1. monoclinic Zn3HgO4 [Pm]: DFT-r2SCAN volume 13.1 Å³/atom
2. MgTiIrAl [F-43m]: PET-OMAD-S (machine-learned potential) shear modulus (Hill average) 59.11 GPa, Young's modulus (Hill average) 156.5 GPa, elastic constant C11 183.5 GPa, elastic constant C12 130.7 GPa, elastic constant C44 100.5 GPa, Poisson's ratio (Hill average) 0.324